Calculated properties

| Crystal | Symmetry | Theory | M_tot (monolayer) [μB per formula unit] | Overall nucleus-to-nucleus thickness of the 2D sheet [Å] | Repeat distance per layer in the bulk [Å] | Shortest interlayer contact distance d_min [Å] |
|---|---|---|---|---|---|---|
| CrPSe4 | C2/m | r2SCAN+rVV10 | 3 | 3.91 | 6.42 | 3.73 |
| C9H6EuN3O7 | P-1 | r2SCAN+rVV10 | 6 | 13.58 | 9.94 | 1.83 |